First-principles data

With PBE+D3(BJ), we obtain for Sn5ZnO6 (Pmm2) a unit cell volume of 207.5 Å³ and a number of formula units Z of 1.